First-principles data

Compound  Space group  Theory  Result
Pd12Au3Zn  P4/mmm  r2SCAN  convex hull distance ΔE_hull 4 meV per atom; E_coh 3.94 eV/atom; total density of states (TDOS) at E_F 1.06 per eV per atom; γ_bare 40.0 mJ/(mol K²); mass per unit volume 13.13 g/cm^3; energy of formation including the spin-orbit interaction -0.137 eV/atom
TaMo3Fe8  P3m1  r2SCAN  convex hull distance ΔE_hull 119 meV per atom; E_coh 5.11 eV/atom; total density of states (TDOS) at E_F 0.58 per eV per atom; γ_bare 16.4 mJ/(mol K²); mass per unit volume 9.61 g/cm^3; energy of formation including the spin-orbit interaction 0.071 eV/atom
Cu9Ga4 with Ni on 11 of 36 Cu sites  -  r2SCAN  relative volume of formation -11.1 %; formation energy relative to the pure elements -0.189 eV/atom; reaction energy for formation from competing phases 0.032 eV/atom
Rh2AuAl8  C2/m  r2SCAN  convex hull distance ΔE_hull 112 meV per atom; E_coh 4.44 eV/atom; total density of states (TDOS) at E_F 0.18 per eV per atom; γ_bare 4.7 mJ/(mol K²); mass per unit volume 6.08 g/cm^3; energy of formation including the spin-orbit interaction -0.536 eV/atom